When β-AlNaO₂ is calculated with evGW0, the calculated bandgap is 7.77 eV.

We ran DFT-HSE06 on SnZr₂Zn (No. 139) and found that its calculated bandgap is 0.00 eV.

When ordered WSe₁.₅Te₀.₅ (No. 156) (biaxial ε∥ = -3%, (0001) plane) is calculated with HLE16, the calculated bandgap is 1.00 eV.

When InCu₄La (No. 216) (biaxial ε∥ = +2%, (001) plane) is calculated with DFT-r2SCAN, the calculated bandgap is 0.00 eV.

We ran DFT-r2SCAN on CuPbP₂O₇ (No. 14) and found that its calculated bandgap is 1.73 eV.

We ran DFT-HSE06 on OsScNa₂O₆ (No. 12) and found that its calculated bandgap is 0.34 eV.

We ran BLYP on dolomite CaMg(CO3)2 (R-3) and found that its calculated bandgap is 5.07 eV.

When ordered Ba₀.₅Sr₀.₅MnO₃ (No. 194) is calculated with r2SCAN+U, the calculated bandgap is 2.28 eV.